At the r2SCAN+rVV10 level, P-1 Te3SeO8(001) on I-42d CuInSe2(110) shows an interface separation energy of 0.266 J m⁻², a smallest cross-interface atomic separation of 2.20 Å and an interface dipole of -1.18 eV.
At the r2SCAN+rVV10 level, tetragonal Mo₃B₂(110) grown on trigonal HfS₂(0001) (remark: this method failed a lab check: work of separation) shows an interface separation energy of 1.61 J m⁻².
At the r2SCAN+rVV10 level, Fm-3m Au(111) on P21/c Ba2Bi2O5(100) (remark: this method failed a lab check: work of separation) shows an interface separation energy of 0.768 J m⁻².
At the r2SCAN+rVV10 level, tetragonal Y₂BiO₂(103) grown on cubic HfN(100) shows an interface separation energy of 1.64 J m⁻², a smallest cross-interface atomic separation of 2.07 Å and a CPD of 1.66 eV.
At the r2SCAN+rVV10 level, P42/mnm IrO2(110) on P4/nmm InBi(001) shows an interface separation energy of 1.67 J m⁻², a smallest cross-interface atomic separation of 2.11 Å and a CPD of 1.57 eV.
According to r2SCAN+rVV10, Im-3m Cs(100) on I-42m Cu2CdSiTe4(001) (remark: this method failed a lab check: work of separation) has an interface separation energy of 1.07 J m⁻².
According to r2SCAN+rVV10, γ-Mg₂GeO₄(110) grown on cubic TiNiSn(110) has an interface separation energy of 2.68 J m⁻² and a smallest cross-interface atomic separation of 1.85 Å.
According to r2SCAN+rVV10, Imma NiFe2O4(100) [spinel (110)] on F-43m LiAlSi(110) has an interface separation energy of 2.31 J m⁻², a smallest cross-interface atomic separation of 1.79 Å and an interface dipole of 1.35 eV.
At the r2SCAN+rVV10 level, TaN(10-10) (P-6m2) grown on chalcopyrite-type ZnSnSb₂(100) (remark: this method failed a lab check: work of separation) shows an interface separation energy of 0.28 J m⁻².
According to r2SCAN+rVV10, face-centered cubic Pt(111) grown on monoclinic MoO₂(10-1) has an interface separation energy of 2.02 J m⁻², a smallest cross-interface atomic separation of 2.01 Å and a CPD of 1.03 eV.
At the r2SCAN+rVV10 level, Fm-3m SrSe(100) on P42/mnm SnO2(100) shows an interface separation energy of 0.541 J m⁻², a smallest cross-interface atomic separation of 2.53 Å and an interface dipole of -1.24 eV.
At the r2SCAN+rVV10 level, cubic NbC(100) grown on cubic TiN(100) shows an interface separation energy of 1.10 J m⁻², a smallest cross-interface atomic separation of 2.42 Å and a CPD of 0.848 eV.
At the r2SCAN+rVV10 level, rhombohedral Ba₃As₂O₈(0001) grown on rhombohedral YOF(0001) shows an interface separation energy of 0.28 J m⁻², a smallest cross-interface atomic separation of 2.75 Å and an interface dipole of -0.09 eV.
According to r2SCAN+rVV10, Ni(111) bonded to SrO(110) (remark: this method failed a lab check: a work of adhesion's change between two substrates) has a work of interfacial separation per unit area of 1.52 J m⁻², an effective work of adhesion min(W_sep, 2γ_metal) of 1.52 J m⁻² and an equilibrium contact angle of 113 degrees.
At the r2SCAN+rVV10 level, V(110) bonded to MoC(10−11) (remark: this method failed its lab check) shows a work of interfacial separation per unit area of 5.03 J m⁻², an effective work of adhesion min(W_sep, 2γ_metal) of 5.03 J m⁻² and an equilibrium contact angle of 44 degrees.
According to r2SCAN+rVV10, face-centered cubic Au(111) grown on cubic BaS(100), lattice match 2 (remark: this method failed a lab check: work of separation) has an interface separation energy of 0.814 J m⁻².
According to r2SCAN+rVV10, cubic BaF₂(110) grown on tetragonal AgGaS₂(101) has an interface separation energy of 0.612 J m⁻², a smallest cross-interface atomic separation of 1.84 Å and an interface dipole of -2.29 eV.
At the r2SCAN+rVV10 level, RuAl(110) bonded to WB(110) shows a work of interfacial separation per unit area of 3.97 J m⁻², an effective work of adhesion min(W_sep, 2γ_metal) of 3.97 J m⁻², an equilibrium contact angle of 62 degrees and an interfacial separation of 1.76 Å.
At the r2SCAN+rVV10 level, hexagonal Dy(10-11) grown on cubic SnTe(110) (remark: this method failed a lab check: work of separation) shows an interface separation energy of 2.16 J m⁻².
At the r2SCAN+rVV10 level, Pm-3m BaZrO3(110) on Fm-3m PbF2(110) shows an interface separation energy of 1.57 J m⁻², a smallest cross-interface atomic separation of 2.17 Å and an interface dipole of 0.422 eV.
At the r2SCAN+rVV10 level, orthorhombic BaPd(010) grown on tetragonal MoSi₂(001) shows an interface separation energy of 1.46 J m⁻², a smallest cross-interface atomic separation of 3.38 Å and a CPD of -2.39 eV.
According to r2SCAN+rVV10, P63/mmc Zr(10-11) on I4/mcm Nb5Ge3(101) has an interface separation energy of 3.99 J m⁻², a smallest cross-interface atomic separation of 2.71 Å and a CPD of -0.0147 eV.
At the r2SCAN+rVV10 level, Ibam SiSe2(010) on I-42d CuGaSe2(101) shows an interface separation energy of 0.320 J m⁻², a smallest cross-interface atomic separation of 2.47 Å and an interface dipole of -0.799 eV.
At the r2SCAN+rVV10 level, Ir(111) on BaF2(111) (fluorite structure) (remark: this method failed a lab check: a work of adhesion's change between two substrates) shows a work of interfacial separation per unit area of 0.55 J m⁻², an effective work of adhesion min(W_sep, 2γ_metal) of 0.55 J m⁻² and an equilibrium contact angle of 144 degrees.
At the r2SCAN+rVV10 level, Fm-3m LaSe(100) on P-3m1 Ge2Sb2Te5(0001) (remark: this method failed a lab check: work of separation) shows an interface separation energy of 0.77 J m⁻².
At the r2SCAN+rVV10 level, tetragonal Zr₂Ni(101) grown on trigonal PtSe₂(0001), lattice match 2 shows an interface separation energy of 3.04 J m⁻², a smallest cross-interface atomic separation of 2.25 Å and a CPD of -1.35 eV.
According to r2SCAN+rVV10, hexagonal WC(10-10) grown on tetragonal AlInAs₂(112) [zincblende (110)] (remark: this method failed a lab check: work of separation) has an interface separation energy of 1.79 J m⁻².
According to r2SCAN+rVV10, Amm2 BaTiO3(010) on Pnnm FeAs2(101) has an interface separation energy of 0.973 J m⁻², a smallest cross-interface atomic separation of 1.91 Å and an interface dipole of -1.30 eV.
At the r2SCAN+rVV10 level, Rh(111) bonded to PdSi(111) (remark: this method failed its lab check) shows a work of interfacial separation per unit area of 4.01 J m⁻², an effective work of adhesion min(W_sep, 2γ_metal) of 4.01 J m⁻² and an equilibrium contact angle of 60 degrees.
At the r2SCAN+rVV10 level, Mo(110) bonded to graphite-structured C(0001) (remark: this method failed its lab check) shows a work of interfacial separation per unit area of 1.02 J m⁻², an effective work of adhesion min(W_sep, 2γ_metal) of 1.02 J m⁻² and an equilibrium contact angle of 134 degrees.
According to r2SCAN+rVV10, cubic LiCl(100) grown on zinc-blende BN(110), lattice match 2 has an interface separation energy of 0.489 J m⁻², a smallest cross-interface atomic separation of 2.22 Å and an interface dipole of -0.657 eV.
According to r2SCAN+rVV10, orthorhombic Ru₅Si₃(110) grown on full-Heusler Co₂FeAl(110) has an interface separation energy of 4.89 J m⁻², a smallest cross-interface atomic separation of 2.30 Å and a CPD of -0.0336 eV.